{"formula": "Tb2OI2", "sg": "R-3m, no. 166", "xc": "rev-vdW-DF2", "remark": "4f levels left out", "ionisation energy of a free-standing layer [eV]": 3.56, "calculated bulk-to-monolayer band-gap widening [eV]": 0.00, "vacuum potential step across an isolated monolayer [eV]": 0.00}